| Compound | Symmetry | Case | Theory | Remark | Result |
|---|---|---|---|---|---|
| SrF2(110)/rhombohedral BaTiO3(11-20) | - | - | r2SCAN+rVV10 with HSE06 band edges | - | valence band discontinuity ΔEv (positive if higher in the film) -3.01 eV; conduction band discontinuity ΔEc (positive if higher in the film) 2.39 eV |
| Co4NiAu | P4/mmm, no. 123 | - | DFT (PBEsol) | - | minimum optical phonon frequency ω_min at the Γ point (imaginary modes negative) 76.17 cm^-1 |
| VCrB4 | P6/mmm, no. 191 | - | DFT (r2SCAN) | - | maximum integrated spin magnetization within an atomic sphere 2.26 μB |
| Ba3Sn2O7 | Cmmm, no. 65 | - | r2SCAN+rVV10 | has imaginary modes | most imaginary phonon frequency -43 cm^-1; max. phonon frequency 768 cm^-1; highest zone-center longitudinal optical phonon frequency 768 cm^-1 |
| RbCeBr5 | C2/c, no. 15 | - | r2SCAN + SOC | - | Eg (r2SCAN+SOC) 1.14 eV |
| RbNbH2Cl8 | P-1, no. 2 | - | r2SCAN+rVV10 | - | electron effective mass at 4° from the a axis 3.0 m0; electron effective mass me* at 16° from c 6.1 m0; electron effective mass m* along a direction tilted 4° from the reciprocal axis b* 20 m0 |
| K2Cu3CoF12 | P-1, no. 2 | - | r2SCAN+U | - | Co local moment 3.04 μB |
| Cu2ZrTe3 | C2/m, no. 12 | antisite Zr on the Cu sublattice (Zr_Cu), Wyckoff position 4i (0.05, 0, 0.15), at the chemical potential limit that most favours the defect | r2SCAN+rVV10 with HSE06 band edges | further charges may be stable | ΔEf(q = +3) with the Fermi energy at the VBM 2.62 eV; ΔEf(q = +2) with the Fermi energy at the VBM 2.24 eV; ΔEf(q = +1) with the Fermi energy at the VBM 2.04 eV |